DFT results

- H3KO2 (space group P21/c), substitutional Cs on the K site, 1 in every 8 substituted: DFT-r2SCAN substitution energy 0.28 eV
- BaY2S4 (space group Pnma): r2SCAN with spin–orbit coupling valence spin splitting 0.00 meV, valence spin splitting coefficient α 0.00 eV Å, conduction spin splitting 0.00 meV, conduction spin splitting coefficient α 0.00 eV Å